Cu2 O4 Sn1 Zn1 (Cmcm) by r²SCAN+rVV10 -> cell volume 386.9 Å³, number of atoms in the cell 32, volume per atom 12.09 Å³
hcp Y (P63/mmc) by r2SCAN -> cell volume (2 atoms) 67.04 Å³
Ir1 O3 Sr1 (C2/c) by r2SCAN -> cell volume (20 atoms) 269.8 Å³
Si4 Ta1 V1 Zr2 (Pmm2) by PBE -> cell volume (8 atoms) 132.4 Å³, volume per atom 16.55 Å³